Computed values

CsGeB3O7 (Pna21); vdW-DF2; cell volume V (Z = 4) 697.4 Å³; volume per atom 14.53 Å³
Al3AgNiCo (P4mm); PET-OMat-S (machine-learned potential); cell volume V 80.20 Å³; number of formula units Z 1